Q: What does r²SCAN give for Ba₂ScPt₄Ga₃ (space group P-4m2)?
A: The plasma frequency is 3.62 eV, the rms Fermi velocity is 4.36 ×10⁵ m/s, the resistivity times mean free path is 18.0 ×10⁻¹⁶ Ω m², the lowest plasma frequency is 1.98 eV, the highest plasma frequency is 4.21 eV and the resistivity times mean free path along best axis is 13.7 ×10⁻¹⁶ Ω m².

Task: estimate the HSE06 result for LiDyW2O8 (space group P2/c).
Answer: density 7.52 g/cm³ and energy above competing phases -3 meV/atom

Task: estimate the r²SCAN result for Zr₂RuRh (space group P4/mmm).
Answer: permittivity at 633 nm (ε1) 1.1 and permittivity at 633 nm (ε2) 16

Task: estimate the r2SCAN+U result for CoHfF₆ (space group R-3).
Answer: sizes of spin moments (with spin-orbit coupling, Co) 2.66 μB